Simulation summary

At the r2SCAN level, 14H-silicon carbide shows a volume of the conventional unit cell (Z = 14) of 289.2 Å³ and a volume per atom of 10.33 Å³.
According to r2SCAN, Nb2CS MAX phase has a volume of the conventional unit cell of 110.5 Å³ and a number of formula units Z of 2.
According to r2SCAN, Ca2VO4Cl in Pbcm, #57 has a volume of the conventional unit cell of 494.7 Å³ and a number of atoms in the cell of 32.
At the r2SCAN level, SnSi3O8 in P2/m shows a volume of the conventional unit cell of 105.7 Å³ and a number of formula units Z of 1.
At the r2SCAN level, TbAl2Si2 in P-3m1, #164 shows a volume of the conventional unit cell (5 atoms) of 100.2 Å³.
According to r2SCAN, Si4C4HF in P3m1, #156 has a volume of the conventional unit cell of 105.1 Å³ and a number of formula units Z of 1.
According to r2SCAN, Rh3Al in Pmmn, #59 has a volume of the conventional unit cell (Z = 2) of 109.8 Å³ and a volume per atom of 13.73 Å³.
According to r2SCAN+U+rVV10, MnInBr3 in Pnma, #62 has a volume of the conventional unit cell of 565.6 Å³ and a number of atoms in the cell of 20.